Simulation summary

According to PBE0, N8 Si3 Zr3 (R-3m, rhombohedral) has a volume of 10.8 Å³ per atom. At the DFT (PBEsol) level, Mg3ZnO4 (P-6m2) shows a lowest optical phonon at the zone centre (negative if imaginary) of 149.6 cm⁻¹, a mean lattice thermal conductivity at 300 K of 29.23 W/(m K), a lattice thermal conductivity across the c axis at 300 K of 26.08 W/(m K), a lattice thermal conductivity along the c axis at 300 K of 35.51 W/(m K) and a mean lattice thermal conductivity at 300 K with a single isotope of each element of 30.39 W/(m K). At the r2SCAN meta-GGA level, Co1 Ni1 Y1 (Imma, orthorhombic) shows a mean Bader basin volume (Y) of 14.6 Å³, a mean Bader basin volume (Co) of 15.6 Å³ and a mean Bader basin volume (Ni) of 15.9 Å³. According to r2SCAN meta-GGA, Ga1 Pd6 Te1 (P4/mmm, tetragonal) has a mean interband ε2 from 800 to 2500 nm of 40. At the r2SCAN+U level, Ge1 O4 V1 (I-4, tetragonal) shows a shear modulus of 12.1 GPa, a Young's modulus of 29.8 GPa, a Poisson ratio of 0.24, a density of 2.91 g/cm³, a hydrostatic bulk modulus of 16.6 GPa and a universal anisotropy index of 1.2. According to B3LYP, C4O2Se4 (P21/c) (on the lattice of C4O2S4) has a calculated smallest direct gap of 3.834 eV. At the r2SCAN+U level, Fe1 Nb1 O6 Ta1 (P4₂nm, tetragonal) shows a net moment of 0.00 μB per atom. According to HSE06 hybrid DFT, Mg_Al in O₀.₆₃₆₄Zr₀.₁₈₁₈Al₀.₁₈₁₈ glass (remark: this method failed its lab check; a learned potential made the glass) has a standard deviation over sites of the transition level above valence band (0/-1) of 0.11 eV. According to r2SCAN meta-GGA, B3 Fe1 Mo4 (I4/mcm, tetragonal) has a net moment of 0.00 μB per atom. According to r2SCAN+U, sodium manganese silicate (Pc, monoclinic) has a field gradient Vzz (Mn) of -1.11 ×10²¹ V/m², a field gradient's asymmetry (Mn) of 0.90, a quadrupole coupling size (Mn) of 8.85 MHz, a highest NQR line (Mn) of 2.38 MHz, a field gradient Vzz (Si) of 0.134 ×10²¹ V/m² and a field gradient's asymmetry (Si) of 0.58. At the HSE06 + SOC level, conduction-band electrons in Ag1 Cu1 Hg1 Sn1 Te4 (I-4, tetragonal) shows a highest power factor over relaxation time (with a coefficient of at least 100 microvolt per K, 300 K) of 3.4 ×10¹⁰ W/(m K² s). According to r2SCAN meta-GGA, MnNi6Cu (P4/mmm) has an energy of formation of -0.07 eV per atom.